Calculated properties

1. Sc₃Ir on top of HfO₂: r2SCAN meta-GGA (remark: a learned potential made the glass) work function Φ of the detached electrode 3.099 eV, ideal work of separation with unrelaxed surfaces 3.721 J m-2
2. crystalline Os₃Zr on top of ZrO₂, with 4.5 O/nm² at the interface: r2SCAN meta-GGA (remark: a learned potential made the glass) work function Φ of the detached electrode 4.436 eV, ideal work of separation with unrelaxed surfaces 3.677 J m-2
3. crystalline Ti₃ZrC₄ on top of HfO₂: r2SCAN meta-GGA (remark: a learned potential made the glass) work function Φ of the detached electrode 4.118 eV, ideal work of separation with unrelaxed surfaces 1.725 J m-2
4. crystalline TiC on top of ZrO₂, with 7 O/nm² at the interface: r2SCAN meta-GGA (remark: a learned potential made the glass) work function Φ of the detached electrode 5.400 eV